crystal; symmetry; theory; result
NiAs-type CrSb; P6_3/mmc, No. 194; DFT-r2SCAN; bulk modulus B0 77 GPa
single-layer MoSe2 on a NiAl (110) electrode; -; r2SCAN+rVV10; "work per unit area to rigidly separate the interface 0.743 J m⁻²; interfacial spacing 2.49 Å; WF of the contact 4.90 eV; change in E_vac after adding the 2D layer -0.423 eV"